First-principles data

At the r2SCAN+rVV10 level, NpH$_2$Cl$_8$ [C2/m, No. 12] shows an average electron effective mass of 19.00 m_0. According to r2SCAN+rVV10, C$_{12}$H$_{10}$Cl$_2$N$_6$O$_8$ [P-1, No. 2] has an average electron effective mass of 4.20 m_0. According to DFT (r2SCAN), cubic Ba$_2$BiSbO$_6$ has an average electron effective mass of 0.34 m_0. According to MS-B86bl, CsLi$_2$Au$_3$Br$_6$ [C2/m, No. 12] has an average electron effective mass of 0.37 m_0. According to DFT (r2SCAN), SrEu2Ti2O7 [I4/mmm] has an average electron effective mass of 2.20 m_0. At the MS-PBEl level, Mg3P2O8 [Cmce] (on the lattice of Mg3V2O8) shows an average electron effective mass of 0.42 m_0. According to rSCAN, Ba$_4$CuAuSb$_2$ [P4/mmm, No. 123] (fixed Ba$_4$CuAuAs$_2$ cell) has an average electron effective mass of 0.17 m_0. According to r2SCAN+rVV10, AgInGeSe$_4$ [I-4, No. 82] has an average electron effective mass of 0.16 m_0.